DFT results

monoclinic Mo3TeS2Se3 in Cm; r2SCAN+rVV10; average bond length from S to its 3 closest atoms 2.403 Å; average bond length from Te to its 3 closest atoms 2.716 Å